{"compound": "CoRu3", "space_group": "R-3m", "method": "r²SCAN", "cell volume V (hexagonal axes, 48 atoms) [Å³]": 622.1, "volume per atom [Å³]": 12.96}
{"compound": "AlBa4LiMo2O12", "space_group": "Fd-3m", "method": "r²SCAN", "cell volume V [Å³]": 4134, "number of formula units Z": 16}
{"compound": "Cu2InAlO4", "space_group": "P-3m1", "method": "MACE-MPA-0 (machine-learned potential)", "cell volume V [Å³]": 98.16, "number of atoms in the cell": 8}
{"compound": "HfSnGe2Si2N8", "space_group": "P1", "method": "PET-OMAD-S (machine-learned potential)", "cell volume V [Å³]": 163.3, "number of atoms in the cell": 14}
{"compound": "AgGaSe4Zn2", "space_group": "I-42m", "method": "r2SCAN+rVV10", "cell volume V (16 atoms) [Å³]": 374.7}
{"compound": "LaAlGe (lanthanum aluminum germanide)", "space_group": "P4/nmm", "method": "r²SCAN", "cell volume V [Å³]": 138.2, "number of atoms in the cell": 6, "volume per atom [Å³]": 23.03}
{"compound": "HfNi4S4", "space_group": "I-42m", "method": "GGA-PBEsol", "cell volume V (Z = 2) [Å³]": 288.6}
{"compound": "Na2PtO2", "space_group": "Immm", "method": "r2SCAN+rVV10", "cell volume V [Å³]": 133.2, "number of formula units Z": 2, "volume per atom [Å³]": 13.32}
{"compound": "Hf2Si2SeS", "space_group": "P4mm", "method": "N12", "cell volume V [Å³]": 98.95, "number of formula units Z": 1}
{"compound": "LaP2PdRh", "space_group": "P4/nmm", "method": "r²SCAN", "cell volume V (Z = 2) [Å³]": 174.7}
{"compound": "As2Cs2LiNa3", "space_group": "Pm", "method": "CAM-B3LYP", "cell volume V [Å³]": 258.7, "number of formula units Z": 1, "volume per atom [Å³]": 32.34}
{"compound": "Ag9Cu", "space_group": "P4/mmm", "method": "EAM (force field)", "cell volume V (10 atoms) [Å³]": 165.6}